First-principles data

LDA predicts that Al$_3$As$_4$In$_2$Sb [Cm, monoclinic] has a volume of the conventional unit cell of 507.5 Å³ and a number of formula units Z of 2.
PBE gives tetragonal Si$_2$W [I4/mmm, tetragonal] a volume of the conventional unit cell (6 atoms) of 82.26 Å³ and a volume per atom of 13.71 Å³.
r2SCAN predicts that Au$_2$BaBi$_2$ [P2$_1$/m, monoclinic] has a volume of the conventional unit cell of 289.3 Å³, a number of atoms in the cell of 10 and a volume per atom of 28.93 Å³.
SevenNet-0+D3(BJ) (machine-learned potential) gives Cd2HfSnO6 [C2/m] a volume of the conventional unit cell (20 atoms) of 252.3 Å³ and a volume per atom of 12.62 Å³.
BEEF-vdW predicts that CHfMoN [P$\bar{6}$, hexagonal] has a volume of the conventional unit cell (12 atoms) of 145.1 Å³.
r2SCAN predicts that AlO$_4$Pa [I4$_1$/amd, tetragonal] has a volume of the conventional unit cell of 307.7 Å³ and a number of formula units Z of 4.
r2SCAN predicts that ZrGe2O6 [P-31m] has a volume of the conventional unit cell (9 atoms) of 94.05 Å³.
r2SCAN gives CaS$_4$Ta$_2$ [Imm2, orthorhombic] a volume of the conventional unit cell (Z = 2) of 278.6 Å³.
r2SCAN predicts that NbMoRh2Pt2Zn2 [C222] has a volume of the conventional unit cell (16 atoms) of 234.1 Å³.
r2SCAN gives Ba$_2$H$_6$LiTc [P$\bar{3}$m1, trigonal] a volume of the conventional unit cell (10 atoms) of 133.3 Å³ and a volume per atom of 13.33 Å³.
r2SCAN predicts that CoGeMnPt [F$\bar{4}$3m, cubic] has a volume of the conventional unit cell of 219.7 Å³ and a number of atoms in the cell of 16.
r2SCAN predicts that TiZrNi2 [Amm2] has a volume of the conventional unit cell of 120.8 Å³ and a number of formula units Z of 2.
PET-OMAD-S (machine-learned potential) gives GeTeZr [P4/nmm, tetragonal] a volume of the conventional unit cell (6 atoms) of 126.5 Å³.
r2SCAN+U gives DyO$_3$V [Pnma, orthorhombic] a volume of the conventional unit cell (20 atoms) of 224.8 Å³.
r2SCAN predicts that LaPt [Cmcm, orthorhombic] has a volume of the conventional unit cell of 202.4 Å³, a number of atoms in the cell of 8 and a volume per atom of 25.30 Å³.
r2SCAN+rVV10 gives vacancy-ordered double perovskite Br$_6$Cs$_2$Pd a volume of the conventional unit cell of 1178 Å³ and a number of atoms in the cell of 36.
PBE predicts that InGaN2 [P3m1] has a volume of the conventional unit cell of 55.62 Å³ and a number of atoms in the cell of 4.
PET-OMat-S (machine-learned potential) predicts that Ru2Co4NiPtAl8 [I4/mmm] has a volume of the conventional unit cell (32 atoms) of 403.6 Å³.
HSE06+D3 gives Cl$_2$Hf [P6$_3$/mmc, hexagonal] a volume of the conventional unit cell of 119.7 Å³, a number of atoms in the cell of 6 and a volume per atom of 19.95 Å³.
r2SCAN+rVV10 predicts that C$_{15}$H$_{10}$F$_5$NO [Cc, monoclinic] has a volume of the conventional unit cell of 1276 Å³ and a number of atoms in the cell of 128.
PBE predicts that NaTlZn2F6 [Pmm2] has a volume of the conventional unit cell (Z = 1) of 142.1 Å³.
PBE gives HfO$_4$Zr [Cmmm, orthorhombic] a volume of the conventional unit cell (12 atoms) of 153.0 Å³ and a volume per atom of 12.75 Å³.
r2SCAN gives Lu2ScSn3O6 [C2/m] a volume of the conventional unit cell of 383.0 Å³ and a number of atoms in the cell of 24.
PBE predicts that Cd$_2$SeTe [R$\bar{3}$m, rhombohedral] has a volume of the conventional unit cell (hexagonal axes, 12 atoms) of 314.9 Å³.
PBEsol predicts that Ag$_2$Al$_2$OS$_3$ [Pc, monoclinic] has a volume of the conventional unit cell (Z = 2) of 297.7 Å³ and a volume per atom of 18.60 Å³.
PET-OMat-S (machine-learned potential) gives Ag$_7$Al$_8$Ni [Pm$\bar{3}$m, cubic] a volume of the conventional unit cell of 255.5 Å³, a number of formula units Z of 1 and a volume per atom of 15.97 Å³.
PBEsol predicts that Li4Ta3NbO12 [Im-3m] has a volume of the conventional unit cell of 484.7 Å³, a number of formula units Z of 2 and a volume per atom of 12.12 Å³.
r2SCAN predicts that MgO$_2$Zn [P6$_3$/mmc, hexagonal] has a volume of the conventional unit cell of 96.40 Å³ and a number of formula units Z of 2.
PBEsol predicts that Ga$_4$MnNi$_5$ [P4/mmm, tetragonal] has a volume of the conventional unit cell of 118.3 Å³ and a number of atoms in the cell of 10.
PBEsol gives Br$_2$Fr$_2$I$_3$P [Cm, monoclinic] a volume of the conventional unit cell (Z = 2) of 706.8 Å³ and a volume per atom of 44.18 Å³.
GAM gives Sn3InO [Pm-3m] a volume of the conventional unit cell (Z = 1) of 121.4 Å³.
r2SCAN predicts that LiLuCu2F8 [I422] has a volume of the conventional unit cell (24 atoms) of 273.6 Å³.